Simulation summary

compound	space group	functional	result
Cs2Pt3Se4	Fmmm, #69	PBEsol	unit cell volume (Z = 4) 1025 Å³
Ge2Si2TiV	F222, #22	PBEsol	unit cell volume (24 atoms) 334.7 Å³
C14SiSn	R3m, #160	PET-MAD-S 1.6 (machine-learned potential)	cell volume (hexagonal axes) 357.3 Å³; number of formula units Z 3
O3Rb2V	Cmcm, #63	r2SCAN+U	cell volume V 483.6 Å³; number of atoms in the cell 24; volume per atom 20.15 Å³
MoNbS2Se2	P3m1, #156	PBE+D3(BJ)	unit-cell volume (6 atoms) 114.7 Å³
PbMnPa2O8	Cmmm	r2SCAN	unit-cell volume (24 atoms) 351.4 Å³
Cl7Cs3Ir	P4/mbm, #127	r2SCAN+rVV10	conventional cell volume 687.5 Å³; number of atoms in the cell 22
AgPtSr2	Amm2, #38	PBE	cell volume V (8 atoms) 232.8 Å³
FeCoPd	I4mm	EAM (force field)	unit cell volume (Z = 2) 75.72 Å³
BBeRe2	P3m1, #156	r2SCAN	volume of the unit cell 44.24 Å³; number of formula units Z 1; volume per atom 11.06 Å³
Au2(SeO3)2(SeO4)	Cmc21	r2SCAN+rVV10	volume of the unit cell 871.2 Å³; number of formula units Z 4; volume per atom 14.52 Å³
CoMoTi3V3	R3, #146	PBEsol	unit cell volume (hexagonal axes, 24 atoms) 335.7 Å³
CF2NP	P21/m, #11	r2SCAN+rVV10	unit cell volume 154.2 Å³; number of formula units Z 2
P5Ti4	I4/m, #87	PBEsol	unit cell volume 287.5 Å³; number of atoms in the cell 18; volume per atom 15.97 Å³
Pb3Se3SnTe	Pm, #6	rev-vdW-DF2	unit-cell volume 243.5 Å³; number of atoms in the cell 8
AsP3V12	Fm-3, #202	PBEsol	conventional cell volume 776.5 Å³; number of formula units Z 4